Compound	Symmetry	System	Method	Remark	Result	measured
Mo1 Se4 Te2 V2	P3m1, trigonal	-	r2SCAN+rVV10	-	absolute local spin moment on V including SOC 1.11 Bohr magnetons	-
Ir1 Ta1	Pmma, orthorhombic	(100) facet, Ir1 Ta1 termination above Ir1 Ta1	r2SCAN	-	direction-averaged surface stress (tensile positive) 4.7 N/m	-
C2 Mo1 Pr2	P4_2/mnm, tetragonal	-	r2SCAN	-	mean Bader effective charge Q_B of Pr 1.30 e; mean Bader effective charge Q_B of Mo 0.81 e; mean Bader effective charge Q_B of C -1.70 e	-
Bi2 Ge2 Te5	R3m, rhombohedral	hole carriers	r2SCAN with spin–orbit coupling	The undoped crystal's own electrons and holes change the coefficient by 10 μV/K or more up to 10¹⁹ per cm³ at 300 K, up to 10²⁰ at 600 K and up to 10²⁰ at 900 K, and the second set's often at heavier doping and lower temperature too. Those values, of which some even have their sign reversed, hang on the overlap, and on giving electrons and holes the same relaxation time. r2SCAN can close a real gap. HSE06 gives these bands no gap	thermoelectric power (TEP) at 300 K with doping of 1e+18 per cubic centimetre 46 uV/K; thermoelectric power (TEP) at 300 K with doping of 1e+19 per cubic centimetre 54 uV/K; thermoelectric power (TEP) at 300 K with doping of 1e+20 per cubic centimetre 39 uV/K; thermoelectric power (TEP) at 300 K with doping of 1e+21 per cubic centimetre 8 uV/K	-
Au3 H3 La3 P2 Sb1	R3, rhombohedral	-	SevenNet-0+D3(BJ) (machine-learned potential)	-	V/N 18.2 Å3/atom	-
Co1 P1 Sc1	Pnma, orthorhombic	-	r2SCAN	-	stiffness matrix element C11 288 GPa; stiffness matrix element C12 72.2 GPa; stiffness matrix element C13 93.9 GPa; stiffness matrix element C22 279 GPa; stiffness matrix element C23 121 GPa; stiffness matrix element C33 257 GPa	-
Br6 Pt1 Sr1	R-3, rhombohedral	-	PBEsol	-	compression modulus 25 GPa	-
Ge4 Ir3 Ni1	Pm, monoclinic	-	r2SCAN	-	stiffness matrix element C44 79.8 GPa; stiffness matrix element C55 95.9 GPa; stiffness matrix element C66 100 GPa; stiffness matrix element C15 1.9 GPa; stiffness matrix element C25 1.3 GPa; stiffness matrix element C35 3.2 GPa	-
M-GdNbO4	-	+2% strain along [010], no Poisson relaxation	HSE06	-	magnetic moment per atom 1.17 μB/atom	-
Cs2Au2HfSe4	C222	on the lattice of Cs2Ag2HfSe4	DD-RSH-CAM	-	calculated minimum direct band gap 2.744 eV	-
Fe2 Ni1 Pt1 Sn4 V4	I-4, tetragonal	-	rSCAN	doubtful: it includes the strain energy of another functional's geometry	formation energy -0.10 eV/atom	-
MgV3O6	P1	-	r2SCAN+U	-	T_C 135 K; T_ord (mean field) 273 K; asymptotic Curie temperature 265 K; width of the magnon spectrum 151 meV; stiffness constant D in the magnon dispersion E = Dq² 94 meV Å²; exchange stiffness coefficient 1.7 pJ/m	-
Ag2 F5	P-1, triclinic	(1-10) facet, F termination above F and Ag2F2, from the bulk band edges	r2SCAN	-	surface IP 8.14 eV	-
Fe1 P1 Pd1	P-62m, hexagonal	-	r2SCAN	-	formation energy -0.23 eV/atom	-
MnIn(BO3)2	P-1	-	HSE06	-	maximum magnitude of the atomic-sphere moment μ(Mn) 3.40 Bohr magnetons	-
Ba1 Ca1 Ir2 Si2	P4mm, tetragonal	-	r2SCAN+rVV10	-	mean Bader effective charge Q_B of Ba 1.04 e; mean Bader effective charge Q_B of Ca 1.26 e; mean Bader effective charge Q_B of Ir -1.54 e; mean Bader effective charge Q_B of Si 0.39 e	-
C9H14N2O2S	P-1, triclinic	-	r2SCAN with spin–orbit coupling	-	magnitude of the valence-band spin splitting 0.00 meV; α (VB spin splitting) 0.00 eV Å; spin-splitting energy ΔE (CB) 0.00 meV; spin-splitting parameter α of the conduction band 0.00 eV Å	-
KTaxNb1−xO3 (x = 0.5)/BaxSr1−xHfO3 (x = 0.5) heterojunction, (001) orientation, at the in-plane lattice constant of PbSnO3	-	-	a dielectric-dependent hybrid with spin–orbit coupling	-	hole barrier from the first layer into the second layer 0.511 eV; calculated bandgap of the first layer 3.128 eV; calculated bandgap of the second layer 6.009 eV	-
Mg5ZnTi4V2N12	C2/m	double counting: fixed, bands: r2scan, kelvin: 600	r2SCAN+DMFT at 600 K with a fixed double counting	-	magnetic-ion contribution to the states at the poorer edge of the DMFT gap (0 if there is no gap or a wide band sets it) 0.00 %	-
Ge1 N4 Sn1 Zn2	I-4, tetragonal	-	r2SCAN	-	elastic shear modulus 83.4 GPa; Young's modulus 215 GPa; Poisson's ratio σ 0.29; ρ 6.35 g/cm³; K 168 GPa; universal anisotropy index (5G_V/G_R + K_V/K_R − 6) 1.1	-
Ca4 O9 Ru2	P2_1/c, monoclinic	-	r2SCAN	-	density of states effective mass for electrons 5.9 m_e; N_C (300 K) 3.6e+20 cm⁻³; CB1–CB2 separation within the CBM spin channel 0.00 eV; valence-band hole effective mass 5.4 m_e; m*_DOS,h 7.4 m_e; 300 K effective density of valence-band states N_V 5.1e+20 cm⁻³	-
Ge2 Tc1	I4/mmm, tetragonal	-	PBEsol	-	compression modulus 174 GPa	-
Bi(0001) on MgO(001) (rock salt type)	-	-	r2SCAN+rVV10	this method failed a lab check: a work of adhesion's change between two substrates	W_sep 0.330 J/m²; work of adhesion W_ad (at most 2γ_metal) 0.329 J/m²; wetting angle θ 86.8 deg	Bi on MgO: work of adhesion = 0.088 J/m² (single crystal, (100) face, 873 K, liquid metal, from contact angle)
Bi1 Ho1	Fm-3m, cubic	-	r2SCAN+rVV10	-	vibrational Helmholtz energy A_vib at 50 K 16 meV per atom; vibrational Helmholtz energy A_vib at 100 K 8 meV per atom; vibrational Helmholtz energy A_vib at 200 K -24 meV per atom; vibrational Helmholtz energy A_vib at 298 K -67 meV per atom; vibrational Helmholtz energy A_vib at 600 K -245 meV per atom; vibrational Helmholtz energy A_vib at 1000 K -540 meV per atom	-
Ge2 N6 Sr5	C2/c, monoclinic	Al dopant on a Ge site (Al_Ge), in equilibrium with the host's decomposition products	r2SCAN with HSE06 band edges	-	defect formation energy at the valence band maximum (q = +2) 0.70 eV; defect formation energy at the valence band maximum (q = -1) 1.80 eV	-
Sc4V2Al3C3	C2/c	-	r2SCAN	-	density of electronic states at ε_F 0.49 per eV per atom	-
B1 In1 Ir2 Rh1	P4/mmm, tetragonal	-	r2SCAN	-	compression modulus 242 GPa	-
Al4 Co5 Fe2 Mn1	I4/mmm, tetragonal	-	PBEsol	-	enthalpy of mixing ΔH_mix from the P4/mmm end members FeCo3Al2 and FeMn3Al2 40.83 meV per atom; Hill-averaged Poisson ratio 0.288; speed of sound (longitudinal, polycrystalline) 6.684 km/s; aggregate shear-wave velocity V_S 3.647 km/s; elastic Debye temperature θ_D 538.6 K	-
Al3 Co2 Fe1	P4/mmm, tetragonal	-	r2SCAN	-	unscreened plasma energy of the conduction electrons 3.27 eV; lowest unscreened intraband plasma energy over electric-field directions 3.15 eV; energy of the lowest plasmon mode 19.66 eV; absorptance averaged over the solar spectrum in the opaque limit 48 %; fraction of daylight transmitted by a 10-nm-thick film 27 %; width of the energy range where the principal components of Re ε differ in sign 0.00 eV	-
beta-Si3N4	-	Si vacancy (V_Si)	HSE06	v_Si(-4) may not be converged; v_Si can rearrange into a lower defect	magnetic moment (q = -4) 0 Bohr magnetons	-
Y3Zr3RuBi2	P-62m	-	r2SCAN+rVV10	-	compression modulus 80 GPa	-
C1 Si7	I-42m, tetragonal	-	r2SCAN	-	lowest optical phonon frequency at Γ (imaginary shown as negative) 184.1 1/cm; average lattice thermal conductivity at 300 K 97.00 W/m·K; phonon thermal conductivity κ_ph in the plane normal to c at 300 K 101.5 W/m·K; κ_L along the c axis at 300 K 88.08 W/m·K; isotopically pure lattice thermal conductivity κ_pure at 300 K, averaged over x, y and z 102.5 W/m·K	-